Simulation summary

compound, symmetry, method, states at the Fermi level [per eV per atom]
Na3Pu2ZrS6, C2/m, r2SCAN, 0.38
As4CaRh6, "P-6m2, hexagonal", r2SCAN, 0.47
Ca3Au2Ge, Cmmm, r2SCAN, 0.41
Ca2AuZn4Ge3, P-4m2, r2SCAN, 0.23